Sr2Mg4Pt2SnPb (Amm2) by PET-MAD-S 1.6 (machine-learned potential) => formation energy from the elements -0.7 eV/atom
AlInBa2O5 (Imma) by HSE06 => formation energy from the elements -2.6 eV/atom
IrMn5 (Cmmm) by r2SCAN => formation energy from the elements -0.2 eV/atom
ordered Sn3Te0.5Se0.5 (Pmm2), superlattice with 2/2 periodicity by SevenNet-0 (machine-learned potential) => formation energy from the elements -0.2 eV/atom
BeW2B (Amm2) by r2SCAN => formation energy from the elements -0.4 eV/atom
SnTaF7 (P21/m) by r2SCAN+rVV10 => formation energy from the elements -3.2 eV/atom
ZnCo3Ca2 (R-3m) by PBEsol => formation energy from the elements 0.0 eV/atom
Ga3Sc2 (Fdd2) by r2SCAN => formation energy from the elements -0.6 eV/atom
CaInF6 (Fm-3m) by PBEsol => formation energy from the elements -2.6 eV/atom
Cu2LaMgP2 (P-3m1) by LDA => formation energy from the elements -0.8 eV/atom
LuRbTe2 (P6_3/mmc) by MACE-MPA-0 (machine-learned potential) => formation energy from the elements -1.4 eV/atom
InRh3 (P6_3/mmc) by r2SCAN => formation energy from the elements -0.2 eV/atom
Co3Ni2Mn (C2/m) by PBEsol => formation energy from the elements 0.1 eV/atom
SnPd5Y6 (Cmmm) by r2SCAN => formation energy from the elements -0.8 eV/atom
BiSn2Ag2 (P4/mbm) by r2SCAN => formation energy from the elements 0.2 eV/atom
Np3Ba4KO12 (R-3) by r2SCAN+U => formation energy from the elements -3.2 eV/atom
In2Ge3Sb2 (Pc) by r2SCAN+rVV10 => formation energy from the elements 0.0 eV/atom
rhodium(III) sulfide (R-3) by r2SCAN => formation energy from the elements -0.6 eV/atom; vs lab value: Rh2S3 (Pbcn): formation enthalpy -262.8 kJ/mol (298 K)
Cd4Fe5Mn (P4/mmm) by HSE06 (remark: doubtful: it includes the strain energy of another functional's geometry) => formation energy from the elements 0.5 eV/atom
Cs2CaMnCl6 (Fm-3m) by r2SCAN+U+rVV10 => formation energy from the elements -2.3 eV/atom
Au3LaSb2 (P-1) by r2SCAN => formation energy from the elements -0.5 eV/atom
AgNi2VS4 (P-42m) by PBEsol => formation energy from the elements -0.6 eV/atom
Zr7HfC4N (R3m) by PBEsol => formation energy from the elements -1.0 eV/atom
MoLaON2 (P2_1/c) by r2SCAN => formation energy from the elements -1.8 eV/atom
Ta4NiTe4 (Pbam) by r2SCAN+rVV10 => formation energy from the elements -0.4 eV/atom
Ga3RhLa (Cmcm) by r2SCAN => formation energy from the elements -0.8 eV/atom
ZnGa2SnN4 (Pc) by r2SCAN => formation energy from the elements -0.4 eV/atom
NiCa2 (Pnma) by r2SCAN+rVV10 => formation energy from the elements -0.1 eV/atom
Ni4La2GeSi3 (P-4m2) by r2SCAN => formation energy from the elements -0.7 eV/atom
tetragonal bismuth oxybromide by LDA => formation energy from the elements -1.3 eV/atom; vs lab value: formation enthalpy -297 kJ/mol
ordered Zr0.5Ti0.5Al3 (P-6m2) by r2SCAN+D3(BJ) => formation energy from the elements -0.4 eV/atom
CrZnBi2O6 (Cm) by r2SCAN+U => formation energy from the elements -1.6 eV/atom